Calculated properties

Calculations on Mn2GeSiTe6 (R3) (transition: Curie) with PBE force theorem, Monte Carlo yield a magnetic ordering temperature TC (force theorem) of 102 K.